PtAuBi3 in P21/m was studied in PBEsol, where its unit cell volume (10 atoms) equals 252.6 Å³ and its volume per atom equals 25.26 Å³.
Within r2SCAN, O2V(R) is found to have a unit cell volume of 58.57 Å³ and a number of atoms in the cell of 6.
Within PBEsol, Mg3Y3Hg3Tl2In in Imm2 is found to have a unit cell volume of 555.5 Å³ and a number of formula units Z of 2.
monoclinic AsGa3InSb3 in Pm was studied in HSE06, where its unit cell volume equals 230.3 Å³ and its number of formula units Z equals 1.
orthorhombic Li4P4PbSi in Amm2 was studied in PBEsol, where its unit cell volume (20 atoms) equals 368.5 Å³.
cubic Li4PdY in F-43m was studied in r2SCAN+SOC, where its unit cell volume equals 417.1 Å³ and its number of formula units Z equals 4.
Within GFN1-xTB (tight binding), zincblende InP in F-43m is found to have a unit cell volume of 213.3 Å³, a number of formula units Z of 4 and a volume per atom of 26.66 Å³.
Within r2SCAN, orthorhombic AuSrZn in Pnma is found to have a unit cell volume of 283.8 Å³, a number of atoms in the cell of 12 and a volume per atom of 23.65 Å³.